Computed values

cesium gold sulfide CsAuS3 (C2/c) | r2SCAN+rVV10 | vibrational Helmholtz energy A_vib at 50 K: 29 meV per atom | vibrational Helmholtz energy A_vib at 100 K: 22 meV per atom | vibrational Helmholtz energy A_vib at 200 K: -5 meV per atom | vibrational Helmholtz energy A_vib at 298 K: -42 meV per atom | vibrational Helmholtz energy A_vib at 600 K: -199 meV per atom | vibrational Helmholtz energy A_vib at 1000 K: -466 meV per atom
BiAs2S4 (P1) | r2SCAN+rVV10 | vibrational Helmholtz energy A_vib at 50 K: 32 meV per atom | vibrational Helmholtz energy A_vib at 100 K: 27 meV per atom | vibrational Helmholtz energy A_vib at 200 K: 5 meV per atom | vibrational Helmholtz energy A_vib at 298 K: -27 meV per atom | vibrational Helmholtz energy A_vib at 600 K: -167 meV per atom | vibrational Helmholtz energy A_vib at 1000 K: -412 meV per atom
ZnGa2TeSe3 (P1) | r2SCAN+rVV10 | vibrational Helmholtz energy A_vib at 50 K: 27 meV per atom | vibrational Helmholtz energy A_vib at 100 K: 22 meV per atom | vibrational Helmholtz energy A_vib at 200 K: 0.0 meV per atom | vibrational Helmholtz energy A_vib at 298 K: -33 meV per atom | vibrational Helmholtz energy A_vib at 600 K: -177 meV per atom | vibrational Helmholtz energy A_vib at 1000 K: -429 meV per atom
cesium actinium molybdenum oxide CsAcMo2O8 (P-3m1) | DFT-r2SCAN | vibrational Helmholtz energy A_vib at 50 K: 59 meV per atom | vibrational Helmholtz energy A_vib at 100 K: 54 meV per atom | vibrational Helmholtz energy A_vib at 200 K: 34 meV per atom | vibrational Helmholtz energy A_vib at 298 K: 6 meV per atom | vibrational Helmholtz energy A_vib at 600 K: -116 meV per atom | vibrational Helmholtz energy A_vib at 1000 K: -333 meV per atom
PuF5 (plutonium pentafluoride) (I4/m) | r2SCAN+rVV10 | vibrational Helmholtz energy A_vib at 50 K: 46 meV per atom | vibrational Helmholtz energy A_vib at 100 K: 42 meV per atom | vibrational Helmholtz energy A_vib at 200 K: 24 meV per atom | vibrational Helmholtz energy A_vib at 298 K: -3 meV per atom | vibrational Helmholtz energy A_vib at 600 K: -125 meV per atom | vibrational Helmholtz energy A_vib at 1000 K: -344 meV per atom
YRu2P2 (I4/mmm) | DFT-r2SCAN | vibrational Helmholtz energy A_vib at 50 K: 43 meV per atom | vibrational Helmholtz energy A_vib at 100 K: 41 meV per atom | vibrational Helmholtz energy A_vib at 200 K: 28 meV per atom | vibrational Helmholtz energy A_vib at 298 K: 5 meV per atom | vibrational Helmholtz energy A_vib at 600 K: -105 meV per atom | vibrational Helmholtz energy A_vib at 1000 K: -309 meV per atom
Zr3SnO8 (P-43m) | DFT-r2SCAN | vibrational Helmholtz energy A_vib at 50 K: 69 meV per atom | vibrational Helmholtz energy A_vib at 100 K: 68 meV per atom | vibrational Helmholtz energy A_vib at 200 K: 60 meV per atom | vibrational Helmholtz energy A_vib at 298 K: 44 meV per atom | vibrational Helmholtz energy A_vib at 600 K: -38 meV per atom | vibrational Helmholtz energy A_vib at 1000 K: -202 meV per atom
Mg3FeSi2O8 (Pmc21) | r2SCAN+U | vibrational Helmholtz energy A_vib at 50 K: 84 meV per atom | vibrational Helmholtz energy A_vib at 100 K: 84 meV per atom | vibrational Helmholtz energy A_vib at 200 K: 78 meV per atom | vibrational Helmholtz energy A_vib at 298 K: 67 meV per atom | vibrational Helmholtz energy A_vib at 600 K: -2 meV per atom | vibrational Helmholtz energy A_vib at 1000 K: -145 meV per atom
La5Mo2O12 (P1) | r2SCAN+U | vibrational Helmholtz energy A_vib at 50 K: 56 meV per atom | vibrational Helmholtz energy A_vib at 100 K: 54 meV per atom | vibrational Helmholtz energy A_vib at 200 K: 43 meV per atom | vibrational Helmholtz energy A_vib at 298 K: 24 meV per atom | vibrational Helmholtz energy A_vib at 600 K: -72 meV per atom | vibrational Helmholtz energy A_vib at 1000 K: -257 meV per atom
ZnMnSi2O6 (C2/c) | r2SCAN+U | vibrational Helmholtz energy A_vib at 50 K: 85 meV per atom | vibrational Helmholtz energy A_vib at 100 K: 84 meV per atom | vibrational Helmholtz energy A_vib at 200 K: 76 meV per atom | vibrational Helmholtz energy A_vib at 298 K: 62 meV per atom | vibrational Helmholtz energy A_vib at 600 K: -13 meV per atom | vibrational Helmholtz energy A_vib at 1000 K: -165 meV per atom
cadmium zinc selenide CdZnSe2 (I-42d) | r2SCAN+rVV10 | vibrational Helmholtz energy A_vib at 50 K: 25 meV per atom | vibrational Helmholtz energy A_vib at 100 K: 19 meV per atom | vibrational Helmholtz energy A_vib at 200 K: -6 meV per atom | vibrational Helmholtz energy A_vib at 298 K: -41 meV per atom | vibrational Helmholtz energy A_vib at 600 K: -194 meV per atom | vibrational Helmholtz energy A_vib at 1000 K: -457 meV per atom
copper iron indium sulfide Cu2FeInS4 (I-42m) | DFT-r2SCAN | vibrational Helmholtz energy A_vib at 50 K: 37 meV per atom | vibrational Helmholtz energy A_vib at 100 K: 33 meV per atom | vibrational Helmholtz energy A_vib at 200 K: 15 meV per atom | vibrational Helmholtz energy A_vib at 298 K: -12 meV per atom | vibrational Helmholtz energy A_vib at 600 K: -139 meV per atom | vibrational Helmholtz energy A_vib at 1000 K: -366 meV per atom
Zn2NBr (Pna21) | DFT-r2SCAN | vibrational Helmholtz energy A_vib at 50 K: 45 meV per atom | vibrational Helmholtz energy A_vib at 100 K: 40 meV per atom | vibrational Helmholtz energy A_vib at 200 K: 19 meV per atom | vibrational Helmholtz energy A_vib at 298 K: -12 meV per atom | vibrational Helmholtz energy A_vib at 600 K: -145 meV per atom | vibrational Helmholtz energy A_vib at 1000 K: -378 meV per atom
Ba2Cu2SeSF2 (P4mm) | DFT-r2SCAN | vibrational Helmholtz energy A_vib at 50 K: 26 meV per atom | vibrational Helmholtz energy A_vib at 100 K: 21 meV per atom | vibrational Helmholtz energy A_vib at 200 K: -2 meV per atom | vibrational Helmholtz energy A_vib at 298 K: -37 meV per atom | vibrational Helmholtz energy A_vib at 600 K: -185 meV per atom | vibrational Helmholtz energy A_vib at 1000 K: -442 meV per atom
usovite-type Ba2CaCuCr2F14 | r2SCAN+U | vibrational Helmholtz energy A_vib at 50 K: 50 meV per atom | vibrational Helmholtz energy A_vib at 100 K: 48 meV per atom | vibrational Helmholtz energy A_vib at 200 K: 35 meV per atom | vibrational Helmholtz energy A_vib at 298 K: 13 meV per atom | vibrational Helmholtz energy A_vib at 600 K: -93 meV per atom | vibrational Helmholtz energy A_vib at 1000 K: -290 meV per atom
Te2Se (P63mc) | r2SCAN+rVV10 | vibrational Helmholtz energy A_vib at 50 K: 16 meV per atom | vibrational Helmholtz energy A_vib at 100 K: 8 meV per atom | vibrational Helmholtz energy A_vib at 200 K: -23 meV per atom | vibrational Helmholtz energy A_vib at 298 K: -66 meV per atom | vibrational Helmholtz energy A_vib at 600 K: -242 meV per atom | vibrational Helmholtz energy A_vib at 1000 K: -535 meV per atom
MgGaON (Pca21) | DFT-r2SCAN | vibrational Helmholtz energy A_vib at 50 K: 76 meV per atom | vibrational Helmholtz energy A_vib at 100 K: 75 meV per atom | vibrational Helmholtz energy A_vib at 200 K: 68 meV per atom | vibrational Helmholtz energy A_vib at 298 K: 56 meV per atom | vibrational Helmholtz energy A_vib at 600 K: -18 meV per atom | vibrational Helmholtz energy A_vib at 1000 K: -169 meV per atom
Ba2Fe(BO3)2 (P-1) | r2SCAN+U | vibrational Helmholtz energy A_vib at 50 K: 82 meV per atom | vibrational Helmholtz energy A_vib at 100 K: 79 meV per atom | vibrational Helmholtz energy A_vib at 200 K: 68 meV per atom | vibrational Helmholtz energy A_vib at 298 K: 50 meV per atom | vibrational Helmholtz energy A_vib at 600 K: -39 meV per atom | vibrational Helmholtz energy A_vib at 1000 K: -209 meV per atom
L10 MnGa (P4/mmm) | DFT-r2SCAN | vibrational Helmholtz energy A_vib at 50 K: 31 meV per atom | vibrational Helmholtz energy A_vib at 100 K: 28 meV per atom | vibrational Helmholtz energy A_vib at 200 K: 11 meV per atom | vibrational Helmholtz energy A_vib at 298 K: -17 meV per atom | vibrational Helmholtz energy A_vib at 600 K: -146 meV per atom | vibrational Helmholtz energy A_vib at 1000 K: -377 meV per atom
barium copper thorium selenide Ba2Cu2ThSe5 (C2/m) | r2SCAN+rVV10 | vibrational Helmholtz energy A_vib at 50 K: 21 meV per atom | vibrational Helmholtz energy A_vib at 100 K: 15 meV per atom | vibrational Helmholtz energy A_vib at 200 K: -11 meV per atom | vibrational Helmholtz energy A_vib at 298 K: -49 meV per atom | vibrational Helmholtz energy A_vib at 600 K: -209 meV per atom | vibrational Helmholtz energy A_vib at 1000 K: -482 meV per atom
SrFeP2O7 (P21/c) | r2SCAN+U | vibrational Helmholtz energy A_vib at 50 K: 88 meV per atom | vibrational Helmholtz energy A_vib at 100 K: 86 meV per atom | vibrational Helmholtz energy A_vib at 200 K: 78 meV per atom | vibrational Helmholtz energy A_vib at 298 K: 62 meV per atom | vibrational Helmholtz energy A_vib at 600 K: -16 meV per atom | vibrational Helmholtz energy A_vib at 1000 K: -172 meV per atom
LaLuO3 (lanthanum lutetium oxide) (Pnma) | DFT-r2SCAN | vibrational Helmholtz energy A_vib at 50 K: 51 meV per atom | vibrational Helmholtz energy A_vib at 100 K: 48 meV per atom | vibrational Helmholtz energy A_vib at 200 K: 35 meV per atom | vibrational Helmholtz energy A_vib at 298 K: 13 meV per atom | vibrational Helmholtz energy A_vib at 600 K: -94 meV per atom | vibrational Helmholtz energy A_vib at 1000 K: -293 meV per atom
BaY2F8 (BYF) (P4/mmm) | DFT-r2SCAN | vibrational Helmholtz energy A_vib at 50 K: 45 meV per atom | vibrational Helmholtz energy A_vib at 100 K: 43 meV per atom | vibrational Helmholtz energy A_vib at 200 K: 30 meV per atom | vibrational Helmholtz energy A_vib at 298 K: 8 meV per atom | vibrational Helmholtz energy A_vib at 600 K: -100 meV per atom | vibrational Helmholtz energy A_vib at 1000 K: -301 meV per atom
AgAlSi3O8 (P-1) | DFT-r2SCAN | vibrational Helmholtz energy A_vib at 50 K: 93 meV per atom | vibrational Helmholtz energy A_vib at 100 K: 91 meV per atom | vibrational Helmholtz energy A_vib at 200 K: 82 meV per atom | vibrational Helmholtz energy A_vib at 298 K: 67 meV per atom | vibrational Helmholtz energy A_vib at 600 K: -10 meV per atom | vibrational Helmholtz energy A_vib at 1000 K: -163 meV per atom
AgIn3P2Te2 (P-4m2) | r2SCAN+rVV10 | vibrational Helmholtz energy A_vib at 50 K: 27 meV per atom | vibrational Helmholtz energy A_vib at 100 K: 20 meV per atom | vibrational Helmholtz energy A_vib at 200 K: -5 meV per atom | vibrational Helmholtz energy A_vib at 298 K: -41 meV per atom | vibrational Helmholtz energy A_vib at 600 K: -195 meV per atom | vibrational Helmholtz energy A_vib at 1000 K: -458 meV per atom
RbNa2NbO4 (I-42m) | DFT-r2SCAN | vibrational Helmholtz energy A_vib at 50 K: 54 meV per atom | vibrational Helmholtz energy A_vib at 100 K: 51 meV per atom | vibrational Helmholtz energy A_vib at 200 K: 36 meV per atom | vibrational Helmholtz energy A_vib at 298 K: 13 meV per atom | vibrational Helmholtz energy A_vib at 600 K: -96 meV per atom | vibrational Helmholtz energy A_vib at 1000 K: -297 meV per atom
CuMoO3F2 (P21/m) | DFT-r2SCAN | vibrational Helmholtz energy A_vib at 50 K: 65 meV per atom | vibrational Helmholtz energy A_vib at 100 K: 63 meV per atom | vibrational Helmholtz energy A_vib at 200 K: 52 meV per atom | vibrational Helmholtz energy A_vib at 298 K: 34 meV per atom | vibrational Helmholtz energy A_vib at 600 K: -59 meV per atom | vibrational Helmholtz energy A_vib at 1000 K: -238 meV per atom
LaCuGa3 (I4mm) | DFT-r2SCAN | vibrational Helmholtz energy A_vib at 50 K: 25 meV per atom | vibrational Helmholtz energy A_vib at 100 K: 21 meV per atom | vibrational Helmholtz energy A_vib at 200 K: -1 meV per atom | vibrational Helmholtz energy A_vib at 298 K: -35 meV per atom | vibrational Helmholtz energy A_vib at 600 K: -181 meV per atom | vibrational Helmholtz energy A_vib at 1000 K: -435 meV per atom
sulvanite-type Cu3TaS4 (P-43m) | DFT-r2SCAN | vibrational Helmholtz energy A_vib at 50 K: 38 meV per atom | vibrational Helmholtz energy A_vib at 100 K: 34 meV per atom | vibrational Helmholtz energy A_vib at 200 K: 16 meV per atom | vibrational Helmholtz energy A_vib at 298 K: -11 meV per atom | vibrational Helmholtz energy A_vib at 600 K: -137 meV per atom | vibrational Helmholtz energy A_vib at 1000 K: -363 meV per atom
NaBe4SbO7 (P63mc) | DFT-r2SCAN | vibrational Helmholtz energy A_vib at 50 K: 96 meV per atom | vibrational Helmholtz energy A_vib at 100 K: 96 meV per atom | vibrational Helmholtz energy A_vib at 200 K: 91 meV per atom | vibrational Helmholtz energy A_vib at 298 K: 81 meV per atom | vibrational Helmholtz energy A_vib at 600 K: 21 meV per atom | vibrational Helmholtz energy A_vib at 1000 K: -110 meV per atom
NaNbO3 (sodium niobate) (R3c) | DFT-r2SCAN | vibrational Helmholtz energy A_vib at 50 K: 63 meV per atom | vibrational Helmholtz energy A_vib at 100 K: 61 meV per atom | vibrational Helmholtz energy A_vib at 200 K: 52 meV per atom | vibrational Helmholtz energy A_vib at 298 K: 34 meV per atom | vibrational Helmholtz energy A_vib at 600 K: -56 meV per atom | vibrational Helmholtz energy A_vib at 1000 K: -231 meV per atom
tungsten molybdenum sulfide W3MoS8 (P-6m2) | r2SCAN+rVV10 | vibrational Helmholtz energy A_vib at 50 K: 53 meV per atom | vibrational Helmholtz energy A_vib at 100 K: 52 meV per atom | vibrational Helmholtz energy A_vib at 200 K: 42 meV per atom | vibrational Helmholtz energy A_vib at 298 K: 23 meV per atom | vibrational Helmholtz energy A_vib at 600 K: -72 meV per atom | vibrational Helmholtz energy A_vib at 1000 K: -257 meV per atom